DFT results

[r2SCAN meta-GGA] Cl1 Cs1 F4 (I4/mcm, No. 140): mean Bader basin volume V_Bader of Cs = 36.5 Å³, mean Bader basin volume V_Bader of Cl = 16.4 Å³, mean Bader basin volume V_Bader of F = 17.2 Å³
[r2SCAN meta-GGA] Ir1 Mg1 Sr1 Zn1 (R3m, No. 160): mean Bader basin volume V_Bader of Sr = 22.4 Å³, mean Bader basin volume V_Bader of Mg = 12.4 Å³, mean Bader basin volume V_Bader of Ir = 39.0 Å³, mean Bader basin volume V_Bader of Zn = 20.7 Å³
[r2SCAN meta-GGA] Hf3 N2 Sc1 (P-3m1, No. 164): mean Bader basin volume V_Bader of Sc = 10.8 Å³, mean Bader basin volume V_Bader of Hf = 19.3 Å³, mean Bader basin volume V_Bader of N = 12.5 Å³
[r2SCAN+rVV10] Ba6 F1 N1 Pb2 (Fm-3m, No. 225): mean Bader basin volume V_Bader of Ba = 30.2 Å³, mean Bader basin volume V_Bader of Pb = 60.8 Å³, mean Bader basin volume V_Bader of N = 17.9 Å³, mean Bader basin volume V_Bader of F = 14.9 Å³
[r2SCAN meta-GGA] Ba1 O6 Sn1 Sr1 Zr1 (F-43m, No. 216): mean Bader basin volume V_Bader of Ba = 21.8 Å³, mean Bader basin volume V_Bader of Sr = 17.4 Å³, mean Bader basin volume V_Bader of Zr = 9.7 Å³, mean Bader basin volume V_Bader of Sn = 9.4 Å³, mean Bader basin volume V_Bader of O = 13.8 Å³
[r2SCAN meta-GGA] Au1 Ba2 Rh1 Zn6 (Fm-3m, No. 225): mean Bader basin volume V_Bader of Ba = 28.7 Å³, mean Bader basin volume V_Bader of Rh = 23.0 Å³, mean Bader basin volume V_Bader of Au = 27.6 Å³, mean Bader basin volume V_Bader of Zn = 21.4 Å³
[r2SCAN+rVV10] CuBr3 (P-1): mean Bader basin volume V_Bader of Cu = 12.2 Å³, mean Bader basin volume V_Bader of Br = 31.4 Å³
[r2SCAN meta-GGA] Al4 Ge2 La1 Ru1 (P4/mmm, No. 123): mean Bader basin volume V_Bader of La = 22.5 Å³, mean Bader basin volume V_Bader of Ru = 38.2 Å³, mean Bader basin volume V_Bader of Al = 8.6 Å³, mean Bader basin volume V_Bader of Ge = 27.7 Å³
[r2SCAN meta-GGA] As4 Ca2 Ir3 (Fmmm, No. 69): mean Bader basin volume V_Bader of Ca = 13.8 Å³, mean Bader basin volume V_Bader of Ir = 20.1 Å³, mean Bader basin volume V_Bader of As = 22.2 Å³
[r2SCAN+rVV10] Au2 Cl2 Cs6 O1 (C2/m, No. 12): mean Bader basin volume V_Bader of Cs = 39.0 Å³, mean Bader basin volume V_Bader of Au = 50.5 Å³, mean Bader basin volume V_Bader of O = 20.1 Å³, mean Bader basin volume V_Bader of Cl = 38.1 Å³
[r2SCAN meta-GGA] Ga5 Ge1 Ru6 (Cmmm, No. 65): mean Bader basin volume V_Bader of Ru = 16.0 Å³, mean Bader basin volume V_Bader of Ga = 10.8 Å³, mean Bader basin volume V_Bader of Ge = 11.9 Å³
[r2SCAN meta-GGA] YScNi2Al4 (Amm2): mean Bader basin volume V_Bader of Y = 15.3 Å³, mean Bader basin volume V_Bader of Sc = 12.1 Å³, mean Bader basin volume V_Bader of Ni = 26.9 Å³, mean Bader basin volume V_Bader of Al = 13.2 Å³
[r2SCAN+U] Cu1 O4 Se1 (P-1, No. 2): mean Bader basin volume V_Bader of Cu = 12.2 Å³, mean Bader basin volume V_Bader of Se = 8.0 Å³, mean Bader basin volume V_Bader of O = 15.3 Å³
[r2SCAN meta-GGA] Ag3 In1 Mg2 (C2/c, No. 15): mean Bader basin volume V_Bader of Mg = 6.7 Å³, mean Bader basin volume V_Bader of Ag = 25.8 Å³, mean Bader basin volume V_Bader of In = 21.4 Å³
[r2SCAN meta-GGA] Au3 Pt1 (I4/mmm, No. 139): mean Bader basin volume V_Bader of Pt = 17.2 Å³, mean Bader basin volume V_Bader of Au = 16.8 Å³
[r2SCAN+rVV10] Br8 Cd3 Na2 (C2/m, No. 12): mean Bader basin volume V_Bader of Na = 9.6 Å³, mean Bader basin volume V_Bader of Cd = 17.0 Å³, mean Bader basin volume V_Bader of Br = 37.7 Å³
[r2SCAN meta-GGA] Au6In3Al (P21/m): mean Bader basin volume V_Bader of Au = 22.9 Å³, mean Bader basin volume V_Bader of In = 18.7 Å³, mean Bader basin volume V_Bader of Al = 6.4 Å³
[r2SCAN+rVV10] Ag1 Te2 (P63/mmc, No. 194): mean Bader basin volume V_Bader of Ag = 20.2 Å³, mean Bader basin volume V_Bader of Te = 35.8 Å³
[r2SCAN meta-GGA] Ba1 Ga3 Ge1 (I4mm, No. 107): mean Bader basin volume V_Bader of Ba = 26.1 Å³, mean Bader basin volume V_Bader of Ga = 20.8 Å³, mean Bader basin volume V_Bader of Ge = 24.8 Å³
[r2SCAN meta-GGA] YVO4 (P4/nbm): mean Bader basin volume V_Bader of Y = 12.1 Å³, mean Bader basin volume V_Bader of V = 6.8 Å³, mean Bader basin volume V_Bader of O = 12.8 Å³
[r2SCAN meta-GGA] Au3 Zn1 Zr1 (C2/m, No. 12): mean Bader basin volume V_Bader of Zr = 13.1 Å³, mean Bader basin volume V_Bader of Au = 20.9 Å³, mean Bader basin volume V_Bader of Zn = 12.7 Å³
[r2SCAN meta-GGA] Ni5 Pt5 W2 (C2/m, No. 12): mean Bader basin volume V_Bader of W = 12.6 Å³, mean Bader basin volume V_Bader of Ni = 10.7 Å³, mean Bader basin volume V_Bader of Pt = 16.4 Å³
[r2SCAN meta-GGA] Ir1 La3 Pd1 (P-1, No. 2): mean Bader basin volume V_Bader of La = 28.1 Å³, mean Bader basin volume V_Bader of Ir = 31.5 Å³, mean Bader basin volume V_Bader of Pd = 31.1 Å³
[r2SCAN meta-GGA] ErAu3 (Pmmn): mean Bader basin volume V_Bader of Er = 14.0 Å³, mean Bader basin volume V_Bader of Au = 21.1 Å³
[r2SCAN meta-GGA] Mg3Ni7B2 (R-3m): mean Bader basin volume V_Bader of Mg = 5.8 Å³, mean Bader basin volume V_Bader of Ni = 15.2 Å³, mean Bader basin volume V_Bader of B = 7.8 Å³
[r2SCAN meta-GGA] Co1 Se6 Ti3 (R-3, No. 148): mean Bader basin volume V_Bader of Co = 11.6 Å³, mean Bader basin volume V_Bader of Ti = 9.7 Å³, mean Bader basin volume V_Bader of Se = 26.4 Å³
[r2SCAN meta-GGA] Ag1 Ba2 O6 Ta1 (Fm-3m, No. 225): mean Bader basin volume V_Bader of Ag = 12.5 Å³, mean Bader basin volume V_Bader of Ba = 22.0 Å³, mean Bader basin volume V_Bader of Ta = 8.8 Å³, mean Bader basin volume V_Bader of O = 12.8 Å³
[r2SCAN+rVV10] Ag1 Fr2 I6 Sb1 (Fm-3m, No. 225): mean Bader basin volume V_Bader of Fr = 46.5 Å³, mean Bader basin volume V_Bader of Ag = 19.9 Å³, mean Bader basin volume V_Bader of Sb = 22.8 Å³, mean Bader basin volume V_Bader of I = 48.2 Å³
[r2SCAN+U] Na4 Ni1 O6 Ru1 (C2, No. 5): mean Bader basin volume V_Bader of Na = 7.5 Å³, mean Bader basin volume V_Bader of Ni = 8.4 Å³, mean Bader basin volume V_Bader of Ru = 10.0 Å³, mean Bader basin volume V_Bader of O = 13.5 Å³
[r2SCAN+U+rVV10] I6 K2 Na1 V1 (R-3, No. 148): mean Bader basin volume V_Bader of K = 24.4 Å³, mean Bader basin volume V_Bader of Na = 9.9 Å³, mean Bader basin volume V_Bader of V = 11.7 Å³, mean Bader basin volume V_Bader of I = 51.4 Å³
[r2SCAN meta-GGA] LaCo2SiP (I4mm): mean Bader basin volume V_Bader of La = 19.8 Å³, mean Bader basin volume V_Bader of Co = 12.8 Å³, mean Bader basin volume V_Bader of Si = 15.8 Å³, mean Bader basin volume V_Bader of P = 17.8 Å³
[r2SCAN meta-GGA] Ag1 Cu1 La4 (P4/mmm, No. 123): mean Bader basin volume V_Bader of La = 30.8 Å³, mean Bader basin volume V_Bader of Cu = 27.1 Å³, mean Bader basin volume V_Bader of Ag = 31.4 Å³